When Mg3Ni9GeC2 (P-3m1) is calculated with r²SCAN, the ε″ (interband, 0.5 eV) is 69, the ε″ (interband, 0.75 eV) is 47, the ε″ (interband, 1 eV) is 47, the ε″ (interband, 1.25 eV) is 42, the ε″ (interband, 1.5 eV) is 25 and the ε″ (interband, 2 eV) is 15.

We ran r²SCAN on NiPd2Pt (C2/m) and found that its ε″ (interband, 3 eV) is 12 and its ε″ (interband, 5 eV) is 4.8.